Calculated properties

At the r²SCAN+rVV10 level, Cs2Zr(PO4)2 [P-3m1] shows a modulus of rigidity of 20 GPa and a Young's modulus of elasticity of 53 GPa.

In experiments on Hf0.5Zr0.5O2 (alloy, Pca21), the static permittivity is 33.66 (at 100 kHz, 12 nm ALD ferroelectric film between TiN electrodes, annealed at 500 °C, from butterfly-shaped voltage sweep, capacitance-voltage). According to DFT (r2SCAN), HfZrO4 (HZO) [Pc, monoclinic] (biaxially strained by +0.5% in the (010) plane) has a low-frequency dielectric constant of 19.0.

According to DFT (r2SCAN), RhZnF6 [R-3, rhombohedral] has a density of 4.79 g/cm3, an E_compound − E_competing phases of -46 meV/atom and an E_coh per atom of 3.57 eV atom⁻¹.

At the DFT (r2SCAN) level, Rh2MnRe [P4/mmm, tetragonal] shows a magnetization M of 0.00 μB/atom.

According to r²SCAN+U, Fe3Li2Te2O12 [P1, triclinic] (remark: the magnetic order is undecided) has a magnetization M of 0.21 μB/atom.

According to r²SCAN+rVV10, PdNiRaSi2 [Pbcm, orthorhombic] has a theoretical electronic band gap of 0.00 eV.

When CoB (Pnma) is measured, the Debye temperature is 696 K (calorimetric, low-temperature specific heat). According to PET-OMAD-S (machine-learned potential), CoB (cobalt monoboride) [Pnma, orthorhombic] has an isotropic shear modulus μ (Hill approximation) of 162.9 GPa, a VRH Young's modulus of 417.6 GPa, a polycrystalline Poisson's ratio ν (Hill average) of 0.281, a longitudinal sound velocity v_l (polycrystalline) of 8.336 km/s, a shear sound speed (polycrystalline) of 4.597 km/s and a Debye temperature from elastic constants of 778.8 K.

At the PBE+D3 level, InGa2AlAs4 [P-4m2] (on the lattice of InGa2AlP4) shows an electron band mass of 0.08 m0.

At the r²SCAN+rVV10 level, LiBiMgCl6 [P312] shows a magnetization M of 0.00 μB/atom.

According to hybrid DFT (HSE06), Ag2Tl2TeS [Pmc21, orthorhombic] has a theoretical lowest direct bandgap of 1.37 eV.

According to DFT (LDA), Mn2SeTe [P-6m2, hexagonal] (under biaxial strain of +1% in the (11-20) plane, other dimensions fixed) has a magnetization M of 0.00 μB/atom.

At the DFT-PBE level, Rb3MnO4 [P21/m] shows a maximum local magnetic moment of 1.38 μB, a μ_0M of 0.00 T and an E(lowest non-FM order) − E(FM) of -1 meV per magnetic atom.

According to DFT (r2SCAN), Rh2ScLu [Fm-3m, cubic] has a V/N of 17.6 Å³/atom.

According to r²SCANh, GaCd2CuSe4 [I-42m, tetragonal] has a magnetization M of 0.00 μB/atom.

According to DFT-PBE, Ni3Pt4Fe [P-4m2, tetragonal] has a magnetization M of 0.75 μB/atom.

According to r²SCAN, averaged at 300 K, Al4P2S3 [Cc, monoclinic] has an average effective mass of holes of 3.43 m0.